First-principles data

At the r²SCAN level, FeCuSr2O3S in P4/nmm shows a cell volume V of 237.5 Å³ and a number of atoms in the cell of 16.